Calculations on CaZn$_{2}$As$_{2}$ (P$\bar{3}$m1, #164) with G0W0@HSE06 with spin-orbit coupling yield an E$_{inv}$ (G0W0, negative for inverted bands) of 1.58 eV and a classification margin from one-shot GW of 1.58 eV.